When Au2YSi2 in I4/mmm, tetragonal is calculated with vdW-DF3-opt1, the formation energy is -0.59 eV/atom.